DFT results

Compound; Space group; Functional; Theoretical E_g [eV]
Li₃AgBr₄; I4̄2m; DFT-HSE06; 4.51